Computed values

orthorhombic UFe2B6 (uranium iron boride) in Immm was studied in r2SCAN meta-GGA, where its U 6d orbital occupancy per atom equals 2.4, its centroid of the occupied U 6d PDOS (E$_{F}$ = 0) equals -4.99 eV, its U 5f orbital occupancy per atom equals 3.1, its centroid of the occupied U 5f PDOS (E$_{F}$ = 0) equals -0.86 eV, its Fe 3d orbital occupancy per atom equals 6.7 and its centroid of the occupied Fe 3d PDOS (E$_{F}$ = 0) equals -3.07 eV.